Computed values

crystal; symmetry; functional; unsigned error in the DFT E_form relative to RPA [eV/atom]
HfAl2; I41/amd; derived from VASP (r²SCAN) and from the RPA on formation and cohesion (on r²SCAN's orbitals); 0.036